DFT results

DFT-r2SCAN gives InAsO3 in R3m an elastic constant (C11) of 169 GPa, an elastic constant (C12) of 112 GPa, an elastic constant (C13) of 53.0 GPa, an elastic constant (C33) of 95.2 GPa, an elastic constant (C44) of 17.4 GPa and an elastic constant (C14) of 1.1 GPa.
DFT-r2SCAN predicts that Ti5ZnSb2 in I4/mcm has an elastic constant (C11) of 248 GPa, an elastic constant (C12) of 92.9 GPa, an elastic constant (C13) of 62.6 GPa, an elastic constant (C33) of 212 GPa, an elastic constant (C44) of 57.4 GPa and an elastic constant (C66) of 85.9 GPa.
r²SCAN+rVV10 gives Y5SnSe5 in C2/m an elastic constant (C46) of -0.8 GPa.
DFT-r2SCAN gives CaAg2RuF8 in P2/m an elastic constant (C46) of 0.1 GPa.